Simulation summary

- Ni4GaSi (Pmc21, #26): r²SCAN number of electrons in occupied 3p states per Si atom 3.0, centroid of the occupied Si 3p PDOS (E_F = 0) -4.87 eV
- LaTm3S6 (P21/m, #11): r²SCAN number of electrons in occupied 5d states per La atom 1.7, number of electrons in occupied 4f states per La atom 0.2, centroid of the occupied La 4f PDOS (E_VBM = 0) -1.72 eV, number of electrons in occupied 5d states per Tm atom 1.8, number of electrons in occupied 3p states per S atom 4.7, centroid of the occupied S 3p PDOS (E_VBM = 0) -2.23 eV
- Mg3Pd2Au3 (Pmmm, #47): r²SCAN number of electrons in occupied 4d states per Pd atom 9.6, centroid of the occupied Pd 4d PDOS (E_F = 0) -3.01 eV, number of electrons in occupied 5d states per Au atom 9.8, centroid of the occupied Au 5d PDOS (E_F = 0) -4.98 eV
- C6H7ClO4S (P212121, #19): r2SCAN+rVV10 number of electrons in occupied 3p states per S atom 1.3, centroid of the occupied S 3p PDOS (E_VBM = 0) -7.30 eV, number of electrons in occupied 3p states per Cl atom 5.1, centroid of the occupied Cl 3p PDOS (E_VBM = 0) -2.69 eV
- SrSn(PO4)2 (C2/c, #15): r²SCAN number of electrons in occupied 5s states per Sn atom 0.6, centroid of the occupied Sn 5s PDOS (E_VBM = 0) -8.15 eV, number of electrons in occupied 5p states per Sn atom 0.9, centroid of the occupied Sn 5p PDOS (E_VBM = 0) -5.66 eV, number of electrons in occupied 3p states per P atom 1.1, centroid of the occupied P 3p PDOS (E_VBM = 0) -4.87 eV
- NpSe2BrCl (P-1, #2): r2SCAN+rVV10 number of electrons in occupied 6d states per Np atom 2.2, number of electrons in occupied 5f states per Np atom 4.0, centroid of the occupied Np 5f PDOS (E_VBM = 0) -0.61 eV, number of electrons in occupied 4p states per Se atom 4.1, centroid of the occupied Se 4p PDOS (E_VBM = 0) -2.33 eV, number of electrons in occupied 4p states per Br atom 5.3
- BaIrAl2 (R3m, #160): r²SCAN number of electrons in occupied 5p states per Ba atom 6.0, centroid of the occupied Ba 5p PDOS (E_F = 0) -13.97 eV, number of electrons in occupied 5d states per Ir atom 8.4, centroid of the occupied Ir 5d PDOS (E_F = 0) -2.65 eV, number of electrons in occupied 3p states per Al atom 2.4, centroid of the occupied Al 3p PDOS (E_F = 0) -3.15 eV
- AgCoPO4 (I-4, #82): r2SCAN+U number of electrons in occupied 4d states per Ag atom 9.9, centroid of the occupied Ag 4d PDOS (E_VBM = 0) -1.49 eV, number of electrons in occupied 3d states per Co atom 7.2, centroid of the occupied Co 3d PDOS (E_VBM = 0) -2.91 eV, number of electrons in occupied 3p states per P atom 1.1, centroid of the occupied P 3p PDOS (E_VBM = 0) -6.39 eV